crystal, symmetry, method, result
Y3Ir8B6, No. 69, r²SCAN, spectral reflectance R(λ) at 450 nm 46 %; spectral reflectance R(λ) at 550 nm 48 %; spectral reflectance R(λ) at 633 nm 54 %; spectral reflectance R(λ) at 650 nm 54 %
Sr3Y2UP6, No. 12, r2SCAN+rVV10, hole effective mass mh* at 12° from the (100) normal 0.81 m0; effective mass of holes at 12° to the c-axis 1.8 m0; hole effective mass along b 2.6 m0